First-principles data

Within r2SCAN, CuMnNpS4 in Imma is found to have an energy above hull of 70 meV/atom, a cohesive energy of 4.49 eV/atom, a states at Fermi level of 0.27 per eV per atom, an unenhanced Sommerfeld coefficient of 4.55 mJ/(mol K²), a density of 5.58 g/cm³ and a formation energy with spin-orbit coupling of -1.159 eV/atom.
BaYPdSe3 in Pnma was studied in r2SCAN+rVV10, where its energy above hull equals 48 meV/atom, its cohesive energy equals 4.96 eV/atom, its states at Fermi level equals 0.20 per eV per atom, its unenhanced Sommerfeld coefficient equals 2.82 mJ/(mol K²) and its density equals 5.91 g/cm³.
Mn3Ni12In in P4/mmm was studied in r2SCAN, where its energy above hull equals 24 meV/atom, its cohesive energy equals 4.40 eV/atom, its states at Fermi level equals 0.46 per eV per atom, its unenhanced Sommerfeld coefficient equals 17.4 mJ/(mol K²) and its density equals 8.84 g/cm³.
Within r2SCAN, Cr2Pd5Pt5 in C2/m is found to have an energy above hull of 22 meV/atom, a cohesive energy of 4.85 eV/atom, a states at Fermi level of 1.23 per eV per atom, an unenhanced Sommerfeld coefficient of 34.8 mJ/(mol K²), a density of 15.04 g/cm³ and a formation energy with spin-orbit coupling of -0.191 eV/atom.
La4RhPd3 in Pmm2 was studied in r2SCAN, where its energy above hull equals 3 meV/atom, its cohesive energy equals 5.02 eV/atom, its states at Fermi level equals 0.64 per eV per atom, its unenhanced Sommerfeld coefficient equals 12.08 mJ/(mol K²) and its density equals 8.09 g/cm³.
Within r2SCAN, MgPtZn in Amm2 is found to have an energy above hull of 49 meV/atom, a cohesive energy of 3.59 eV/atom, a states at Fermi level of 0.24 per eV per atom, an unenhanced Sommerfeld coefficient of 1.68 mJ/(mol K²), a density of 10.35 g/cm³ and a formation energy with spin-orbit coupling of -0.610 eV/atom.
Within r2SCAN+rVV10, SrGe2P2 in R-3m is found to have an energy above hull of 123 meV/atom, a cohesive energy of 3.91 eV/atom, a states at Fermi level of 0.03 per eV per atom, an unenhanced Sommerfeld coefficient of 0.35 mJ/(mol K²) and a density of 4.48 g/cm³.
Within r2SCAN, Pd4As3Se5 in R3 is found to have an energy above hull of 15 meV/atom, a cohesive energy of 3.49 eV/atom, a states at Fermi level of 0.44 per eV per atom, an unenhanced Sommerfeld coefficient of 12.4 mJ/(mol K²) and a density of 7.40 g/cm³.
Within r2SCAN, Zr2TiGe2 in P4/mbm is found to have an energy above hull of 30 meV/atom, a cohesive energy of 5.62 eV/atom, a states at Fermi level of 0.32 per eV per atom, an unenhanced Sommerfeld coefficient of 3.75 mJ/(mol K²) and a density of 6.73 g/cm³.
Within r2SCAN, BaRh4B4 in P4_2/n is found to have an energy above hull of 55 meV/atom, a cohesive energy of 5.86 eV/atom, a states at Fermi level of 0.52 per eV per atom, an unenhanced Sommerfeld coefficient of 10.98 mJ/(mol K²) and a density of 8.28 g/cm³.
Sr3Rh2O7 in I4/mmm was studied in r2SCAN, where its energy above hull equals 36 meV/atom, its cohesive energy equals 5.04 eV/atom, its states at Fermi level equals 0.39 per eV per atom, its unenhanced Sommerfeld coefficient equals 11.2 mJ/(mol K²) and its density equals 6.16 g/cm³.
Ba2MgAg4Sn3 in P-4m2 was studied in r2SCAN, where its energy above hull equals 51 meV/atom, its cohesive energy equals 3.10 eV/atom, its states at Fermi level equals 0.40 per eV per atom, its unenhanced Sommerfeld coefficient equals 9.4 mJ/(mol K²), its density equals 6.79 g/cm³ and its formation energy with spin-orbit coupling equals -0.399 eV/atom.